PbMnLa (space group P4/nmm) / PBEsol (remark: not the ground state) / C13 43.60 GPa / C33 86.96 GPa / C44 8.19 GPa / max. atomic spin moment ms 3.708 Bohr magnetons / Poisson's ratio (Hill) 0.355 / vL (polycrystal) 3.182 km s⁻¹
Al2CdTe4 (space group P-42m) / LDA / C13 25.90 GPa / C33 48.95 GPa / C44 21.80 GPa / Poisson's ratio (Hill) 0.292 / vL (polycrystal) 3.414 km s⁻¹ / aggregate shear-wave velocity VS 1.852 km s⁻¹
TiCu2Ga (space group P4/mmm) / HSE06 (remark: doubtful: it relaxed to a cell whose proportions differ from the given one's by over 8%) / C13 94.67 GPa / C33 148.3 GPa / C44 62.85 GPa / Poisson's ratio (Hill) 0.335 / vL (polycrystal) 5.016 km s⁻¹ / aggregate shear-wave velocity VS 2.499 km s⁻¹
alpha-tantalum hemicarbide / r²SCAN / C13 146.9 GPa / C33 530.7 GPa / C44 135.5 GPa / Poisson's ratio (Hill) 0.268 / vL (polycrystal) 5.606 km s⁻¹ / aggregate shear-wave velocity VS 3.155 km s⁻¹
Al3In3PAs5 (space group P3m1) / PBEsol / C13 34.22 GPa / C33 132.8 GPa / C44 26.26 GPa / Poisson's ratio (Hill) 0.288 / Vickers hardness (empirical model) 4.865 GPa / vL (polycrystal) 4.846 km s⁻¹
PbNaSeCl (space group R3m) / PBEsol / C13 21.19 GPa / C33 39.08 GPa / C44 17.20 GPa / Poisson's ratio (Hill) 0.288 / vL (polycrystal) 3.027 km s⁻¹ / aggregate shear-wave velocity VS 1.653 km s⁻¹
RhEuSi (space group P4/nmm) / r²SCAN / C13 37.45 GPa / C33 47.95 GPa / C44 42.43 GPa / max. atomic spin moment ms 6.970 Bohr magnetons / Poisson's ratio (Hill) 0.200 / vL (polycrystal) 3.965 km s⁻¹
Fe3PbTe2 (space group P63/mmc) / rVV10 / C13 11.51 GPa / C33 49.81 GPa / C44 13.83 GPa / max. atomic spin moment ms 2.680 Bohr magnetons / Poisson's ratio (Hill) 0.325
PtCoH6 (space group R-3) / HSE06 / C13 31.13 GPa / C33 109.7 GPa / C44 31.31 GPa / max. atomic spin moment ms 1.019 Bohr magnetons / Poisson's ratio (Hill) 0.222 / vL (polycrystal) 3.536 km s⁻¹
ZnBa2Si (space group R3m) / HSE06 / C13 4.55 GPa / C33 36.46 GPa / C44 2.74 GPa / Poisson's ratio (Hill) 0.282
AuPt2Mo (space group P4/mmm) / HSE06 / C13 186.4 GPa / C33 303.3 GPa / C44 80.85 GPa / Poisson's ratio (Hill) 0.342 / vL (polycrystal) 4.322 km s⁻¹ / aggregate shear-wave velocity VS 2.120 km s⁻¹
Sc2SbTe (space group P4/mmm) / PBEsol / C13 20.03 GPa / C33 178.7 GPa / C44 24.61 GPa / Poisson's ratio (Hill) 0.268 / vL (polycrystal) 4.647 km s⁻¹ / aggregate shear-wave velocity VS 2.614 km s⁻¹